Formula; Symmetry; Functional; Result
Li2Ga2SiGe; P-4m2; vdW-DF-C09; "volume of the conventional unit cell 104.5 Å³; number of atoms in the cell 6; volume per atom 17.42 Å³"
Ga5NP4; #82; PBEsol; "conventional cell volume 359.6 Å³; number of formula units Z 2"